DFT results

| Formula | Symmetry | Case | Theory | Remark | Result |
|---|---|---|---|---|---|
| rhombohedral La2Pt6CuB | R-3m | - | DFT (r2SCAN) | - | interband part of Im ε(ω) at a photon energy of 3 eV 12; interband part of Im ε(ω) at a photon energy of 5 eV 8.5 |
| hexagonal zirconium disulfide | P6$_3$/mmc | - | r²SCAN+rVV10 | elastically unstable | single-crystal elastic constant C11 130 GPa; single-crystal elastic constant C12 25.4 GPa; single-crystal elastic constant C13 4.8 GPa; single-crystal elastic constant C33 26.8 GPa; single-crystal elastic constant C44 -4.1 GPa |
| trirutile zinc tantalate | - | holes in the valence band | HSE06 + spin-orbit coupling | - | Seebeck coefficient (1e+18 cm⁻³ doping, 300 K) 576 μV/K; Seebeck coefficient (1e+19 cm⁻³ doping, 300 K) 379 μV/K; Seebeck coefficient (1e+20 cm⁻³ doping, 300 K) 192 μV/K; Seebeck coefficient (1e+21 cm⁻³ doping, 300 K) 68 μV/K |
| rhombohedral Ca$_2$YSbO$_6$ | R-3 | - | DFT (r2SCAN) | - | single-crystal elastic constant C15 -10.1 GPa |